Computed values

Sr2Ta2O7(010) with an Au(110) overlayer was studied in r2SCAN+rVV10, where its shortest film–substrate distance equals 2.53 Å and its interface dipole barrier equals 0.575 eV. Within r2SCAN+rVV10, HfPdSn(100) with an YCo5(11-21) overlayer is found to have a shortest film–substrate distance of 2.49 Å and an interface dipole barrier of -0.179 eV.